With r2SCAN+rVV10, we obtain for monoclinic Al2 Ba2 Sb4 Sr1 (space group C2/m, No. 12) an EFG Vzz (Ba) of -1.15 ×10²¹ V/m², a quadrupole asymmetry parameter for barium of 0.80, a Ba NQCC (absolute value) of 6.58 MHz, a Ba NQR frequency ν_NQR (highest line) of 3.63 MHz, an EFG Vzz (Sr) of 5.72 ×10²¹ V/m² and a quadrupole asymmetry parameter for strontium of 0.04. With r²SCAN, we obtain for tetragonal Cu1 N1 Pd1 Sr2 (space group P4/mmm, No. 123) an EFG Vzz (Sr) of -14.8 ×10²¹ V/m², a quadrupole asymmetry parameter for strontium of 0.42, a Sr NQCC (absolute value) of 109 MHz, a Sr NQR frequency ν_NQR (highest line) of 17.9 MHz, an EFG Vzz (Cu) of -9.10 ×10²¹ V/m² and a quadrupole asymmetry parameter for copper of 0.00. Calculations on tetragonal Fe5 Ir1 Si2 (space group P-4m2, No. 115) with r²SCAN yield an EFG Vzz (Si) of 0.49 ×10²¹ V/m². Calculations on rhombohedral Al2 Fe7 La3 (space group R-3m, No. 166) with r²SCAN yield an EFG Vzz (Al) of -2.16 ×10²¹ V/m², a quadrupole asymmetry parameter for aluminum of 0.00, an Al NQCC (absolute value) of 7.66 MHz and an Al NQR frequency ν_NQR (highest line) of 2.30 MHz. With r²SCAN, we obtain for Ni3VTe2Se2 (space group Cmm2) an EFG Vzz (Se) of -10.9 ×10²¹ V/m² and a quadrupole asymmetry parameter for selenium of 0.00. Calculations on rhombohedral Ac2 Na1 S6 U1 (space group R3, No. 146) with r2SCAN+rVV10 yield an EFG Vzz (Na) of 0.33 ×10²¹ V/m², a quadrupole asymmetry parameter for sodium of 0.00, a Na NQCC (absolute value) of 0.824 MHz and a Na NQR frequency ν_NQR (highest line) of 0.412 MHz. Calculations on rhombohedral Cs1 Rh1 S2 (space group R-3m, No. 166) with r²SCAN yield an EFG Vzz (S) of -5.62 ×10²¹ V/m², a quadrupole asymmetry parameter for sulfur of 0.00, a S NQCC (absolute value) of 9.42 MHz and a S NQR frequency ν_NQR (highest line) of 4.71 MHz. With r²SCAN, we obtain for orthorhombic Ge2 O5 Sr1 (space group Cmce, No. 64) an EFG Vzz (Sr) of 0.88 ×10²¹ V/m², a quadrupole asymmetry parameter for strontium of 0.18, a Sr NQCC (absolute value) of 6.50 MHz and a Sr NQR frequency ν_NQR (highest line) of 1.08 MHz. With r2SCAN+rVV10, we obtain for monoclinic La1 N1 O5 Pb1 (space group Cm, No. 8) an EFG Vzz (N) of 0.68 ×10²¹ V/m², a quadrupole asymmetry parameter for nitrogen of 0.49, a N NQCC (absolute value) of 0.337 MHz and a N NQR frequency ν_NQR (highest line) of 0.294 MHz. With r2SCAN+rVV10, we obtain for triclinic C13H15ClO (space group P-1, No. 2) an EFG Vzz (O) of -17.6 ×10²¹ V/m², a quadrupole asymmetry parameter for oxygen of 0.22, an O NQCC (absolute value) of 10.9 MHz, an O NQR frequency ν_NQR (highest line) of 3.24 MHz, an EFG Vzz (Cl) of 34.7 ×10²¹ V/m² and a quadrupole asymmetry parameter for chlorine of 0.16. Calculations on orthorhombic F1 Ho1 Se1 (space group Pnma, No. 62) with r²SCAN yield an EFG Vzz (Se) of 1.78 ×10²¹ V/m², a quadrupole asymmetry parameter for selenium of 0.76, an EFG Vzz (F) of -2.07 ×10²¹ V/m² and a quadrupole asymmetry parameter for fluorine of 0.06. With r2SCAN+U, we obtain for monoclinic F6 Mo1 Na3 (space group P2_1/c, No. 14) an EFG Vzz (Mo) of -1.25 ×10²¹ V/m², a quadrupole asymmetry parameter for molybdenum of 0.77, a Mo NQCC (absolute value) of 0.666 MHz and a Mo NQR frequency ν_NQR (highest line) of 0.183 MHz.